First-principles data

formula & space group & case & functional & result \\
\hline
InGa$_{2}$AlAs$_{4}$ & Cm, #8 & on the lattice of InGa2AlP4 & GGA-PBEsol & min. optical phonon freq. at Γ (imag. as negative) 30.45 cm^-1 \\
BiSc$_{6}$O$_{12}$ & R-3, #148 & - & r²SCAN & mean Bader atomic volume of bismuth 12.3 Å3; mean Bader atomic volume of scandium 8.5 Å3; mean Bader atomic volume of oxygen 13.4 Å3 \\